First-principles data

Task: estimate the r²SCAN+rVV10 result for LaNdCl6 (P-6).
Answer: volume per atom 25.7 A^3/atom

Q: What does r2SCAN meta-GGA give for Al₃AgSc₃Si₂ (P-62m)?
A: The resistivity × MFP, worst axis is 35.1 ×10⁻¹⁶ Ω m².